formula  space group  case  functional  remark  result  experimental value
LiCo2Ga  I4/mmm  -  DFT (r2SCAN)  -  modulus of elasticity in shear 68 GPa; Young's modulus of elasticity 172 GPa  -
tetragonal TlIn3  #123  -  DFT (r2SCAN)  -  modulus of elasticity in shear 4 GPa; Young's modulus of elasticity 12 GPa  -
L11 PtCu  R-3m  -  DFT (r2SCAN)  -  mean Bader effective charge Q_B of Pt -0.34 e; mean Bader effective charge Q_B of Cu 0.34 e  -
hexagonal SrNiO3  -  1s core orbital of oxygen, reference: IrO2, in space group 136  DFT (r2SCAN)  -  core-electron binding energy (CEBE) measured from the VB top 528.03 eV; core-level binding energy shift -1.97 eV; initial-state contribution to the core-level shift -2.59 eV; core-hole screening contribution to the binding energy shift 0.62 eV  -
CuAlSeS  I212121  S vacancy, in the growth that favours it most  r²SCAN with HSE06 band edges  -  midgap formation energy 2.13 eV  -
tetragonal CaPdCuP2  #119  -  DFT (r2SCAN)  -  magnitude of e²qQ/h at the Cu site 0.649 MHz; Cu NQR frequency ν_NQR (highest line) 0.324 MHz; electric field gradient V_zz at P 6.45 ×10²¹ V/m²; asymmetry parameter of the electric field gradient at P 0.08  -
Mg6MnV2O9  C2/m  -  r²SCAN+U  -  magnetic moment per atom 0.00 μ_B/atom  -
Rb2Fe2O(AsO4)2  Pnma  -  r²SCAN+U  -  As–O nearest-neighbor distance 1.65 Å; Fe–O nearest-neighbor distance 1.92 Å; Rb–O nearest-neighbor distance 2.70 Å  -
AuIn6Bi2  P2/m  -  r²SCAN+rVV10  -  width of the hyperbolic region 0.00 eV; ⟨ε_2^inter⟩ (800–2500 nm) 55  -
orthorhombic FeRhPt14  #38  -  DFT (r2SCAN)  -  Bader volume averaged over Fe sites 9.6 Å^3; Bader volume averaged over Rh sites 13.8 Å^3; Bader volume averaged over Pt sites 15.6 Å^3  -
monoclinic La3Ag2In2  #12  -  DFT (r2SCAN)  -  Ag–Ag nearest-neighbor distance 2.83 Å; Ag–In nearest-neighbor distance 2.88 Å; La–Ag nearest-neighbor distance 3.19 Å  -
triclinic K3Gd(C2O4)3·3H2O  #2  -  r²SCAN+rVV10  -  elastic stiffness C44 15.8 GPa; elastic stiffness C55 16.6 GPa; elastic stiffness C66 21.2 GPa; elastic stiffness C14 4.5 GPa; elastic stiffness C15 6.8 GPa; elastic stiffness C16 -1.1 GPa  -
hexagonal RbMg(CO3)F  #189  -  DFT (r2SCAN)  -  rms atomic displacement of rubidium per Cartesian direction at 298 K 0.120 Å; rms atomic displacement of magnesium per Cartesian direction at 298 K 0.086 Å; rms atomic displacement of carbon per Cartesian direction at 298 K 0.090 Å; rms atomic displacement of oxygen per Cartesian direction at 298 K 0.156 Å; rms atomic displacement of fluorine per Cartesian direction at 298 K 0.131 Å  -
V6TeSe3  Amm2  -  r²SCAN+D3(BJ)  -  cell volume per atom 17.0 Å³/atom  -
trigonal Ca2Ga6Al  #164  -  DFT (r2SCAN)  -  width of the hyperbolic region 0.00 eV; ⟨ε_2^inter⟩ (800–2500 nm) 60  -
tetragonal Sr2Ca2Sb2S  #139  using the Sr2Ca2Bi2S cell parameters  hybrid DFT (HSE06)  without LO-TO splitting  maximum zone-center phonon frequency (no LO-TO splitting) 391 cm^-1  -
tetragonal CaPd2P2  #139  -  DFT (r2SCAN)  -  u_rms,∥c(Ca, 298 K) 0.086 Å; root mean square atomic displacement (Ca, ⊥ c, 298 K) 0.093 Å; u_rms,∥c(Pd, 298 K) 0.103 Å; root mean square atomic displacement (Pd, ⊥ c, 298 K) 0.101 Å; u_rms,∥c(P, 298 K) 0.076 Å; root mean square atomic displacement (P, ⊥ c, 298 K) 0.084 Å  -
tetragonal Pb4InTe5  #139  -  r²SCAN+rVV10  -  modulus of elasticity in shear 24 GPa; Young's modulus of elasticity 62 GPa  -
K3La2ScTe6  C2/m  -  r²SCAN+rVV10  -  cell volume per atom 36.3 Å³/atom  -
tetragonal RbH2PO4  #122  -  HSEsol  -  ΔE_f -1.98 eV per atom  formation enthalpy -1569.7 kJ/mol (298 K)
trigonal Sr3Sc2TeO9  #164  -  DFT (r2SCAN)  -  ρ 5.24 g/cm³  -
LaY7O12  C2/c  Ni on Y's site, site 8f at 0.22 0.25 0.72  r²SCAN with HSE06 band edges  further charges may be stable  trap level E_t − E_v (−/0) 1.90 eV; trap depth E_c − E_t (−/0) 3.67 eV; trap level E_t − E_v (2−/−) 4.07 eV; trap depth E_c − E_t (2−/−) 1.50 eV; trap level E_t − E_v (3−/2−) 4.43 eV; trap depth E_c − E_t (3−/2−) 1.14 eV  -
Ba2SrCr2O8  P1  -  r²SCAN+U shifted to the HSE06 gap  -  refractive index n (λ → ∞) 2.01; high-frequency dielectric constant 4.06; real refractive index (589 nm) 2.18; birefringence in the long-wavelength limit 0.068; Δn(589 nm) 0.152; direct-transition absorption onset at α = 1 × 10⁴ cm⁻¹ 2.35 eV  -
monoclinic Ca2Au7Al3  #10  -  DFT (r2SCAN)  -  density of electronic states at ε_F 0.37 per eV per atom  -
tetragonal LaPtGe3  #107  +3% axial strain along [001] at fixed cross-section  DFT (r2SCAN)  -  lowest q = 0 optical phonon frequency ν_opt (minus sign if imaginary) 71.63 cm^-1  -
zinc-blende Si0.5Ge0.5  -  -  PBE0  -  calculated bandgap energy 1.76 eV  Si0.5Ge0.5 (alloy, amorphous): optical gap 1.45 eV (film, hydrogenated a-Si,Ge:H, about 50 at.% Ge, glow discharge, Tauc plot)
hexagonal Cu3Sn  #194  -  DFT (LDA)  doubtful  near-Fermi-level density of states (DOS, window half-width ≈ 0.2 eV) 0.280 states/eV per atom  -
orthorhombic Cu2CdSnS2Se2  #42  -  DFT (r2SCAN)  -  cell volume per atom 22.8 Å³/atom  -
tetragonal La3CrN5  #140  -  DFT (r2SCAN)  has imaginary modes  largest imaginary phonon frequency -108 cm^-1; upper limit of the phonon spectrum 898 cm^-1  -
tetragonal Mg2Ru2Si  #127  -  DFT (r2SCAN)  -  occupation n_4d per Ru atom 7.8; occupied Ru 4d band centre relative to E_F -2.25 eV; occupation n_3p per Si atom 3.0; occupied Si 3p band centre relative to E_F -3.63 eV  -
CaBi2F8  I4/mmm  -  DFT (r2SCAN)  -  Bader volume averaged over Ca sites 11.6 Å^3; Bader volume averaged over Bi sites 16.6 Å^3; Bader volume averaged over F sites 15.3 Å^3  -
monoclinic YScHf2P4  #10  -  DFT (r2SCAN)  -  Fermi-level DOS projected onto Y 4d orbitals (per eV per Y atom) 0.35; Fermi-level DOS projected onto Sc 3d orbitals (per eV per Sc atom) 0.49; Fermi-level DOS projected onto Hf 5d orbitals (per eV per Hf atom) 0.69; Fermi-level DOS projected onto P 3p orbitals (per eV per P atom) 0.11  -